Calculated properties

[r2SCAN] scheelite-type CaMoO4: band gap's slope at 300 K = -0.86 meV/K, band gap's zero point shift = -630 meV, band gap's shift at 300 K = -764 meV, band gap's change from 0 to 300 K = -134 meV, mean electronic permittivity = 3.70